{"formula": "Cs₂As₃", "sg": "R3̄c, no. 167", "xc": "r²SCAN+rVV10", "unit cell volume (hexagonal axes) [Å³]": 2276, "number of atoms in the cell": 60}